Computed values

DFT (PBE) predicts that B1 YN has a unit cell volume of 118.0 Å³ and a number of formula units Z of 4.